Task: estimate the r2SCAN+rVV10 result for amorphous Nb0.62Bi0.38O2.12 (remark: a learned potential made the glass; this method failed its lab check; its conductivities tend to be low).
Answer: k_AF (T = 300 K) 0.662 W/m-K and thermal diffusivity α at 300 K 0.310 mm²/s

Task: estimate the r2SCAN+rVV10 result for amorphous Si0.75Zr0.17B0.08O1.96 (remark: a learned potential made the glass; the cells have voids; this method failed its lab check; its conductivities tend to be low).
Answer: k_AF (T = 300 K) 0.745 W/m-K and thermal diffusivity α at 300 K 0.430 mm²/s

Task: estimate the r2SCAN+rVV10 result for amorphous Te0.53As0.35S0.12 (remark: a learned potential made the glass; this method failed its lab check; its conductivities tend to be low).
Answer: k_AF (T = 300 K) 0.131 W/m-K and thermal diffusivity α at 300 K 0.106 mm²/s

Task: estimate the r2SCAN+rVV10 result for amorphous Ta58Ge31Al11 oxide (remark: a learned potential made the glass; this method failed its lab check; its conductivities tend to be low).
Answer: k_AF (T = 300 K) 0.638 W/m-K and thermal diffusivity α at 300 K 0.295 mm²/s